Calculated properties

- C16H19NO4 in P21: r2SCAN+rVV10 electron effective mass mn* (density of states) 14 m0, effective DOS Nc (T = 300 K) 1.4e+21 per cm³, energy offset of the second conduction band from the first 0.00 eV, hole mass 39 m0, m*_DOS,h 14 m0, effective density of states for holes at T = 300 K 1.4e+21 per cm³
- orthorhombic NbMnCoPt in Pmmm: DFT-r2SCAN interband imaginary permittivity ε″ at 0.5 eV 24, interband imaginary permittivity ε″ at 0.75 eV 19, interband imaginary permittivity ε″ at 1 eV 20, interband imaginary permittivity ε″ at 1.25 eV 26, interband imaginary permittivity ε″ at 1.5 eV 35, interband imaginary permittivity ε″ at 2 eV 41
- hexagonal Cs₂TiGe₃O₉ in P6₃/m: r2SCAN shifted to the HSE06 gap direct-transition absorption onset at α = 1 × 10⁴ cm⁻¹ 5.17 eV, calculated absorption onset energy minus bandgap 0.24 eV, direct-transition absorption onset at α = 10 × 10⁴ cm⁻¹ 5.41 eV, α_direct at λ = 589 nm 0.00 per μm, maximum theoretical PV efficiency for a 0.5-micrometer-thick absorber (direct absorption only) 0.0 %
- trigonal In₂GaN₂As in P3m1, +3% [1-100]/[11-20] shear strain: MACE-MPA-0 (machine-learned potential) (remark: without LO-TO splitting) highest phonon wavenumber at q = 0 (without LO–TO splitting) 535 1/cm
- NbVMo2 in P4/mmm: DFT-r2SCAN closest V–Mo contact distance 2.69 Å, closest Nb–Mo contact distance 2.76 Å
- cubic TiCoNiSn in F-43m: DFT-r2SCAN logarithmic volume derivative of the magnetic moment 1.09, incompressibility K 162 GPa
- CsUAuS3 in Cmcm: PET-OMat-S (machine-learned potential) K0 28 GPa
- monoclinic CuMg(SeO₃)₂ in C2/m: DFT-HSE06 calculated energy gap 3.8 eV
- tetragonal ordered Mg₀.₅Zn₀.₅S₀.₅Se₀.₅ in P-4m2, ε_biax = +3% in the (001) plane, all other strains zero: DFT-PBEsol strain energy per atom 15.41 meV/atom, average of the two in-plane principal stresses (tension taken as positive) 3.442 GPa
- UP2S6 in P42/m: r2SCAN+rVV10 shifted to the HSE06 gap calculated absorption onset energy minus bandgap 0.19 eV, direct-transition absorption onset at α = 10 × 10⁴ cm⁻¹ 3.77 eV, α_direct at λ = 589 nm 0.00 per μm, maximum theoretical PV efficiency for a 0.5-micrometer-thick absorber (direct absorption only) 8.1 %
- tetragonal NbCu₂ in I4/mmm, fixed NbNi₂ cell: BLYP lowest q = 0 optical phonon frequency ν_opt (minus sign if imaginary) 180.6 1/cm
- monoclinic Y₂In₃SnTe₆ in C2/m: r2SCAN+rVV10 g(EF) 0.30 per eV per atom
- cubic La₆Mg₄Pd₁₃ in Im-3m: DFT-r2SCAN Mg quadrupolar coupling constant CQ (absolute value) 11.1 MHz, maximum magnesium nuclear quadrupole resonance (NQR) frequency 3.33 MHz
- tetragonal Na₅GdMo₄O₁₆ in I4₁/a: DFT-r2SCAN lattice vibrational free energy at 50 K 65 meV/atom, lattice vibrational free energy at 100 K 63 meV/atom, lattice vibrational free energy at 200 K 51 meV/atom, lattice vibrational free energy at 298 K 32 meV/atom, lattice vibrational free energy at 600 K -64 meV/atom, lattice vibrational free energy at 1000 K -247 meV/atom
- tetragonal KMoO(PO₄)Cl in P4/nmm: r2SCAN+U and HSE06 wavenumber of the most intense infrared band 991 1/cm, band strength A of the most intense IR absorption 4239 km/mol, total IR intensity 7285 km/mol, highest longitudinal-optic (LO) polar mode frequency 1178 1/cm
- rhombohedral BiMgCo₃O₈ in R-3m: r2SCAN+U (remark: may be too low, without LO-TO splitting) maximum phonon wavenumber 672 1/cm